DFT results

| Crystal | Symmetry | System | Theory | Remark | Static relative permittivity | expt. |
|---|---|---|---|---|---|---|
| YBiSe$_{3}$ | R3m | - | r2SCAN and r2SCAN+rVV10 | - | 27.4 | - |
| GdInO3 | Pnma | - | r2SCAN and HSE06 | - | 26.6 | - |
| Sc$_{2}$Sb$_{4}$O$_{8}$BrCl | I4/mmm | - | PBEsol | - | 32.5 | - |
| BaCaAs$_{2}$O$_{7}$ | P-1 | - | r2SCAN | - | 9.8 | - |
| scandium phosphate (ScPO$_{4}$) | Cmmm | - | PBEsol | doubtful | 25.3 | - |
| KC$_{2}$N$_{2}$I | C2/m | - | r2SCAN | - | 6.3 | - |
| MgSnAsP | I2$_{1}$2$_{1}$2$_{1}$ | - | r2SCAN and r2SCAN+rVV10 | - | 11.3 | - |
| lithium tellurate (Li$_{2}$TeO$_{4}$) | P4$_{1}$22 | - | r2SCAN | - | 8.6 | - |
| NaMoP$_{2}$O$_{7}$ | P2$_{1}$/c | - | r2SCAN+U and HSE06 | - | 6.9 | - |
| LaCrSbO$_{6}$ | Cc | - | r2SCAN+U and HSE06 | - | 17.9 | - |
| SrPdRhO$_{6}$ | P312 | - | r2SCAN and HSE06 | - | 19.1 | - |
| hafnium disulfide (HfS$_{2}$) | P2$_{1}$/c | - | r2SCAN | - | 20.0 | HfS2 (CdI2 type, P-3m1): static permittivity = 23.1 (in the basal plane, 298 K, infrared reflectance) |
| KTP-type rubidium titanyl arsenate | - | - | r2SCAN+rVV10 | - | 19.5 | - |
| Zn$_{2}$CdSe$_{2}$Te | Cmc2$_{1}$ | - | r2SCAN+D4 | - | 10.0 | - |
| SrCa$_{2}$As$_{2}$ | P-3m1 | +1.2% isotropic strain within the (0001) plane | r2SCAN | - | 13.4 | - |
| CuAlSeS | I2$_{1}$2$_{1}$2$_{1}$ | - | r2SCAN | - | 8.4 | - |